{"compound": "Co3F10", "space_group": "P21", "system": "couplings: orders-hse06, transition: Néel, kelvin: 300", "method": "UppASD on a fit to orders in HSE06", "f_max of the magnon dispersion at 300 K [THz]": 12.2, "highest-energy magnon linewidth at 300 K [THz]": 2.0, "Néel point adopted for the spin-dynamics calculation [K]": 398}